Simulation summary

compound  symmetry  functional  unit cell volume (hexagonal axes, Z = 6) [Å³]
NbAgS3  R3c  DFT (PBEsol)  588.4